Crystal	Space group	Case	Method	Remark	Result	lab value
NbSe2H	R3m	-	PET-MAD-S 1.6+D3(BJ) (machine-learned potential)	-	wavenumber of the lowest-lying optical phonon at the Brillouin zone centre (negative if imaginary) 148.2 cm^-1	-
ZnCdTe$_2$	P3m1, trigonal	-	r²SCAN+rVV10 and r²SCAN	-	max. longitudinal piezo coefficient e 0.17 C m⁻²; effective d$_{33}$ along the optimum direction 5.0 pC/N; maximum shear piezoelectric coefficient d 9.6 pC/N; absolute hydrostatic piezoelectric constant d$_h$ 0.8 pC/N; maximum longitudinal piezoelectric voltage coefficient 54.6 mV m/N; maximum thickness-mode electromechanical coupling coefficient k_t² 0.5 %	-
MoPdBa$_2$Te$_4$	P1, triclinic	without spin polarization	DFT (r2SCAN)	-	crystallographic density D$_x$ 5.92 g/cc; cohesion energy 4.01 eV/atom; total density of states (TDOS) at E$_F$ 0.13 per eV per atom	-
NiTaAs	Pnma, orthorhombic	-	r²SCAN+SOC	The undoped crystal's own electrons and holes change the coefficient by 10 μV/K or more up to 10²¹ per cm³ at 300 K, up to 10²¹ at 600 K and up to 10²¹ at 900 K, and the second set's often at heavier doping and lower temperature too. Those values hang on the overlap, and on giving electrons and holes the same relaxation time. r2SCAN can close a real gap. HSE06 gives these bands no gap	intrinsic carrier concentration n$_i$ at T = 300 K 1.8e+20 cm⁻³; intrinsic carrier concentration n$_i$ at T = 600 K 3.1e+20 cm⁻³; intrinsic carrier concentration n$_i$ at T = 900 K 5.5e+20 cm⁻³	-
Sn$_7$Cu$_2$Sr$_3$	Cmmm, orthorhombic	-	DFT (r2SCAN)	-	shortest Cu–Sn distance 2.58 angstrom; shortest Sr–Sn distance 3.34 angstrom	-
Sn$_2$GaInAu$_4$	Imma, orthorhombic	-	DFT (r2SCAN)	-	shortest Au–Ga distance 2.69 angstrom; shortest Au–In distance 2.80 angstrom; shortest Au–Sn distance 2.81 angstrom	-
amorphous HfO (atomic ratio Hf:O = 33.3:66.7)	-	sulfur at the oxygen position (SO), arithmetic mean over sites	hybrid DFT (HSE06)	this method failed its lab check; a learned potential made the glass	(0/2+) transition level above the valence band 2.28 eV; (0/2+) transition level below the conduction band 3.33 eV	-
Heusler InPd$_2$Mn	-	+3% equibiaxial strain in (001)	DFT (PBEsol)	-	near-Fermi-level density of states (DOS, window half-width ≈ 0.2 eV) 0.528 states/eV per atom; average electron speed at the Fermi level 6.011 10⁵ m/s; degree of spin polarisation around E$_F$ -28.48 %; largest local magnetic moment (spin contribution) 3.855 μB; magnetocrystalline anisotropy energy (positive for an easy axis) 0.064 meV per atom; uniaxial magnetocrystalline anisotropy constant K$_u$ (positive for easy axis) 0.647 MJ/m³	unstrained InPd2Mn (cubic, Fm-3m): ordered moment = 4.3 μB (for Mn, 4.2 K)
Ga$_3$NP$_2$	I$\bar{4}$m2, tetragonal	[001] axis strained uniaxially by -2%	PBEsol on HSE06 bands+SOC	-	directionally averaged electron mobility at 300 K 1731 cm² V⁻¹ s⁻¹; μ$_n$ (∥ stress, 300 K) 2077 cm² V⁻¹ s⁻¹; mean transverse electron mobility (⊥ to the loading axis, 300 K) 1558 cm² V⁻¹ s⁻¹; directionally averaged hole mobility at 300 K 199.6 cm² V⁻¹ s⁻¹; longitudinal hole mobility μ$_h$ (along the stress, T = 300 K) 147.2 cm² V⁻¹ s⁻¹; 300 K mobility of holes averaged over directions perpendicular to the stress 225.7 cm² V⁻¹ s⁻¹	-
Cu$_5$Mg	P$\bar{6}$2m, hexagonal	-	DFT (r2SCAN)	-	average net Bader charge per Mg atom 1.58 e; average net Bader charge per Cu atom -0.32 e	-
C$_{24}$H$_{35}$I$_2$NO$_5$	P1, triclinic	-	r²SCAN+rVV10	-	principal component of the electric field gradient at the nitrogen site 0.66 ×10²¹ V/m²; EFG asymmetry (N) 0.17; unsigned quadrupole coupling constant (QCC) of N 0.328 MHz; highest N NQR frequency 0.260 MHz	-
PuBe$_2$RbF$_8$	R32, rhombohedral	-	DFT (r2SCAN)	-	energy above the ground-state hull 78 meV per atom; cohesion energy 5.16 eV/atom; crystallographic density D$_x$ 4.59 g/cc; spin-orbit-corrected formation energy per atom -3.579 eV/atom	-
InP$_{0.967}$N$_{0.033}$	P6$_3$mc, hexagonal	random alloy	r²SCAN+rVV10	-	alloy mixing energy E$_{mix}$ 12.4 meV per atom; mixing enthalpy interaction parameter 0.772 eV per shared site; crystallographic density D$_x$ 4.81 g/cc; excess volume over the linear Vegard interpolation between end members -0.1 %	-
RuCo2Ag	P3m1	(11-20) surface, 3.9 Å film	r²SCAN+rVV10	-	near-Fermi-level density of states (DOS, window half-width ≈ 0.2 eV) 0.739 states/eV per atom; degree of spin polarisation around E$_F$ -49.37 %; largest local magnetic moment (spin contribution) 2.194 μB	-
Pd$_2$ZrSrSb$_2$	P$\bar{3}$m1, trigonal	-	DFT (r2SCAN)	-	ħω_p (intraband, unscreened) 2.36 eV; lowest principal unscreened plasma frequency 1.17 eV; energy of the lowest plasmon mode 13.65 eV; solar absorptance at zero transmittance 58 %; T$_{lum}$ (film thickness 10 nm) 31 %; hyperbolic spectral bandwidth Δ(ħω) 0.00 eV	-
ZrSc$_2$Te$_4$	C2/m, monoclinic	-	DFT (r2SCAN)	-	absolute ratio of negative- to positive-Grüneisen mode contributions to thermal expansion at 300 K, calculated with r²SCAN 0.00 %; direction-averaged CLTE at 300 K (full QHA with r2SCAN) 12.4 ppm/K	-
Ba2PtO3	Immm	-	HSE06+SOC	-	intrinsic S$_{aa}$(900 K) -666 μV K⁻¹; intrinsic b-axis thermopower at 900 K -669 μV K⁻¹; intrinsic S$_{cc}$(900 K) -1038 μV K⁻¹	-
B2 CuPd	-	-	DFT (PBEsol)	-	near-Fermi-level density of states (DOS, window half-width ≈ 0.4 eV) 1.103 states/eV per atom	-
amorphous SiO2/largely crystalline HfO2 with an oxide layer of 50% Ho and 50% Lu	-	-	r²SCAN with HSE06's opening	a learned potential made the glass; 4f levels left out	calculated band gap of the slab 4.956 eV	-
U$_3$CaK$_4$S$_{12}$	Im$\bar{3}$m, cubic	-	hybrid DFT (HSE06)	-	calculated band gap with SOC 0.82 eV	-
Ca2Mg2As3	C2/m	-	DFT (r2SCAN)	-	average net Bader charge per Ca atom 1.44 e; average net Bader charge per Mg atom 1.58 e; average net Bader charge per As atom -2.02 e	-
MgLa$_2$S$_4$	I$\bar{4}$2d, tetragonal	-	DFT (r2SCAN)	-	energy above the ground-state hull 99 meV per atom; cohesion energy 5.23 eV/atom; crystallographic density D$_x$ 4.41 g/cc	-
Nb$_6$Sr$_{14}$O$_{29}$	P1, triclinic	-	DFT (r2SCAN)	-	conduction-band effective mass 4.50 mₑ	-
La2NBr2F	Ibam	O on F's site	r²SCAN with HSE06 band edges	further charges may be stable	(−/0) acceptor level above the valence band 0.81 eV; (−/0) acceptor level below the conduction band 2.96 eV	-